DFT results

r2SCAN meta-GGA run on BaNb2As2 (No. 139) finished: dNN(Nb–As) = 2.66 Å, dNN(Ba–As) = 3.42 Å